First-principles data

[r2SCAN meta-GGA] Sr2Ag2Al (space group Fdd2): absorption cross section per particle volume (C_abs/V) for a small sphere immersed in water, 400 to 700 nm = 37 μm²/μm³, absorption cross section per particle volume (C_abs/V) for a small sphere immersed in water, 700 to 1350 nm = 4.3 μm²/μm³
[r2SCAN meta-GGA] ThCr2Si2-type SmCo₂P₂: mean net atomic charge of Sm from Bader analysis = 1.58 e, mean net atomic charge of Co from Bader analysis = 0.03 e, mean net atomic charge of P from Bader analysis = -0.82 e
[r²SCAN+rVV10] cubic cesium lead trichloride (space group Pm3̄m): mean net atomic charge of Cs from Bader analysis = 0.90 e, mean net atomic charge of Pb from Bader analysis = 1.32 e, mean net atomic charge of Cl from Bader analysis = -0.74 e
[r²SCAN+U] monoclinic Fe₆OF₁₁ (space group Cm): energy above the hull (EAH) = 24 meV per atom, density = 4.30 g/cm3
[DFT (PBEsol)] ScHfN2 (space group R-3m): cell volume per atom = 11.3 A^3/atom
[r2SCAN meta-GGA] hexagonal ordered Zr₀.₅Ti₀.₅B₂ (space group P6/mmm): ΔH_f = -1.07 eV/atom
[r2SCAN meta-GGA] orthorhombic Fe₃Ni₅ (space group Cmmm): density = 8.68 g/cm3, ΔE vs. competing phases = 13 meV per atom, cohesive energy per atom = 4.76 eV/atom, D(E_F) = 0.51 per eV per atom
[r²SCAN+rVV10] monoclinic ordered MnSe₁.₅S₀.₅ (space group Pm), at 300 K (remark: metallic, and in good metals electrons carry most of the heat; the lattice part leaves out scattering by electrons, so may be too high): single-grain lattice thermal conductivity κ_l (a axis, 100 nm grain) = 12 W/(m·K), b-axis lattice thermal conductivity of a single 100 nm grain = 15 W/(m·K), κ_L ∥ c (within one 100 nm grain) = 1.1 W/(m·K)
[r²SCAN+SOC] tetragonal Sr₃ZnON₂ (space group P4/mmm): spin-splitting energy ΔE (VB) = 0.00 meV, spin-splitting parameter α of the valence band = 0.00 eV Å, spin splitting Δ_CB = 0.00 meV, conduction-band spin-splitting coefficient α = 0.00 eV Å
[r²SCAN+SOC] PbTa2V2O11 (space group R-3m), electrons: peak τ-scaled power factor σS²/τ at 300 K under the constraint abs(S) ≥ 100 μV K⁻¹ = 5.0 ×10¹⁰ W/(m K² s)
[HSE06+SOC] orthorhombic YVO₂(SeO₃)₂ (space group Aem2), mobile electrons: highest power factor normalised by the relaxation time at 300 K = 18 ×10¹⁰ W/(m K² s), highest power factor normalised by the relaxation time at 600 K = 25 ×10¹⁰ W/(m K² s), highest power factor normalised by the relaxation time at 900 K = 30 ×10¹⁰ W/(m K² s)
[r²SCAN+rVV10] orthorhombic LaY₂Te₄ (space group Cmcm): ΔH_f = -1.73 eV/atom